Calculated properties

[r2SCAN] ScZrSi (P4/nmm): small-sphere absorption in water over the 400–700 nm range = 15 μm²/μm³, small-sphere absorption in water over the 700–1350 nm range = 5.7 μm²/μm³
[r2SCAN with HSE06 band edges] TaSn2 on a Si(111) substrate (remark: this method failed its lab check): Schottky barrier to the conduction band = 0.59 eV, Schottky barrier to the valence band = 0.53 eV
[r2SCAN] Hf7TiO16 (P1) (remark: signs depend on the cell's orientation): electro-optic coefficient r51 = 0.52 pm/V, electro-optic coefficient r42 = -0.49 pm/V, electro-optic coefficient r63 = 0.47 pm/V, electro-optic coefficient r52 = 0.11 pm/V, electro-optic coefficient r41 = 0.11 pm/V, electro-optic coefficient r23 = -0.01 pm/V
[r2SCAN+U] NiV2(PO4)3 (P-1): E_VBM − E_VBM(opposite spin) = 1.86 eV, energy of the other spin channel's band edge above the conduction band minimum = 1.05 eV
[r2SCAN and r2SCAN+rVV10] BaSrMgAsP (Cmc2_1): highest infrared-active longitudinal optical mode frequency = 342 1/cm
[HSE06] AuAlS2 (P4_2/m): stiffness matrix element C33 = 61.01 GPa, stiffness matrix element C44 = 5.17 GPa, Hill-averaged Poisson ratio = 0.205, isotropic aggregate VP = 1.993 km s⁻¹, aggregate shear-wave velocity VS = 1.213 km s⁻¹, Debye temperature (elastic) = 129.1 K
[r2SCAN] Ba2IrH5 (I4mm): elastic stiffness C11 = 59.5 GPa, elastic stiffness C12 = 29.9 GPa, elastic stiffness C13 = 23.8 GPa, elastic stiffness C33 = 74.6 GPa, elastic stiffness C44 = 16.4 GPa, elastic stiffness C66 = 29.7 GPa
[r2SCAN] ThOsH6 (R-3m): in-plane (ab) electron effective mass = 1.1 m0, electron effective mass along the c axis = 0.90 m0
[r2SCAN] TiFe2Pt (P4/mmm): cell volume per atom = 13.6 A^3/atom
[r2SCAN+rVV10] TlCuTeSe3 (Cmcm): reflectivity at 450 nm = 48 %, reflectivity at 550 nm = 50 %, reflectivity at 633 nm = 54 %, reflectivity at 650 nm = 54 %
[r2SCAN] BaNi2Zn9 (I41/amd): density of states at the Fermi energy = 0.56 per eV per atom
[r2SCAN] Sr2InReO6 (P2_1/c): elastic stiffness C44 = 78.4 GPa, elastic stiffness C55 = 66.0 GPa, elastic stiffness C66 = 73.8 GPa, elastic stiffness C15 = -2.0 GPa, elastic stiffness C25 = -2.3 GPa, elastic stiffness C35 = 0.6 GPa
[r2SCAN] austenite (iron), neutral lattice vacancy, Fe-rich: formation energy of the unrelaxed defect = 1.87 eV
[r2SCAN with spin–orbit coupling] YInSeS (P-6m2), holes (remark: The undoped crystal's own electrons and holes change the coefficient by 10 μV/K or more up to 10¹⁸ per cm³ at 900 K, and the second set's often at heavier doping and lower temperature too. Those values hang on the gap, and on giving electrons and holes the same relaxation time. r2SCAN usually makes a gap too narrow. HSE06 gives these bands a gap of 1.16 eV): thermoelectric power at 900 K and a carrier density of 1e+18 cm⁻³ = 470 μV/K, thermoelectric power at 900 K and a carrier density of 1e+19 cm⁻³ = 294 μV/K, thermoelectric power at 900 K and a carrier density of 1e+20 cm⁻³ = 118 μV/K
[HSE06 with spin–orbit coupling] Zr2N2S (P-3m1): undoped Seebeck coefficient at 900 K in the density-of-states scattering model = 53 μV/K
[r2SCAN+rVV10] SnGaInOx glass (Sn:Ga:In = 52:28:20) (remark: a learned potential made the glass): site-averaged Ga Born charge = 3.08 e, site-averaged In Born charge = 3.37 e, site-averaged O Born charge = -2.07 e, site-averaged Sn Born charge = 4.07 e
[r2SCAN+rVV10] P3112 V6C5(0001) on P63/mmc WB2(0001): work of separation (WoS) = 6.81 J/m2, shortest film–substrate distance = 2.10 Å, interfacial contact potential = 0.51 eV
[HSE06+D3] Ge2H6O2Se (Cmcm), lattice parameters set to Ge2H6O2S values (remark: doubtful): conduction-band effective mass = 0.83 m0
[r2SCAN with spin–orbit coupling] Ni5RhCu2 (Immm): Rh orbital moment for magnetization along the c axis = 0.050 μB
[r2SCAN] HfNiSi2(100) surface (P4/nmm), 3.7 Å thick film (remark: doubtful): mean density of states in a window of roughly ±0.2 eV centred on EF = 0.575 states/eV per atom
[r2SCAN] La2Mg4PdAu (Amm2) (remark: metallic, and in good metals electrons carry most of the heat): bulk-to-shear modulus ratio = 2.12, longitudinal wave velocity = 3.96 km s⁻¹, transverse sound velocity = 2.13 km s⁻¹, average sound velocity = 2.38 km s⁻¹, TD = 245 K, amorphous limit of the lattice thermal conductivity = 0.55 W m⁻¹ K⁻¹
[r2SCAN] Zr4IrC2 (Cmcm): ⟨q_Bader⟩(Zr) = 1.67 e, ⟨q_Bader⟩(Ir) = -2.43 e, ⟨q_Bader⟩(C) = -2.13 e
[r2SCAN] ScGeSbO6 (P42nm): bulk elastic modulus = 215 GPa
[r2SCAN+rVV10 shifted to the HSE06 gap] Sr6Te3SeS2 (C2/m): computed absorption onset relative to the band gap = 0.67 eV, lowest photon energy with direct absorption coefficient α_dir ≥ 10 μm⁻¹ = 3.48 eV, direct absorption coefficient at 589 nm = 0.00 per μm, theoretical maximum power conversion efficiency of a 0.5 μm thick solar cell from direct absorption = 2.5 %
[r2SCAN+rVV10] CuScTe2 (R3m): in-plane (ab) hole effective mass = 0.26 m0, hole eff. mass (c direction) = 0.56 m0
[r2SCAN] NiRhPdAl (F-43m): net magnetization = 0.00 μ_B/atom
[r2SCAN] V2MoMn3 (P4/mmm): real part ε1 of the complex permittivity for 633 nm light = 4.8, imaginary part of the dielectric function at 633 nm = 19
[r2SCAN] Zr5Te (C2/m): Vzz(Te) = -10.5 ×10²¹ V/m², EFG asymmetry parameter η at the Te site = 0.32
[r2SCAN] HfCu6Ga6 (Immm): DOS at EF with SOC = 0.21 per eV per atom
[PBEsol] rock salt lead selenide (Fm-3m), palladium-for-lead substitution, 1 out of 16 (remark: doubtful): energy of substitution = 2.06 eV
[r2SCAN with HSE06 band edges] Ag2Ga2TeS3 (C2), missing sulfur atom, 4c site (0.25, 0.71, 0.7), most favorable growth conditions for this defect (remark: further charges may be stable): defect formation energy with EF halfway between the VBM and CBM = 1.45 eV
[r2SCAN+U] Y3MoO6 (R-3), neutral missing yttrium atom, Y-rich: total magnetic moment change ΔM = 1 μB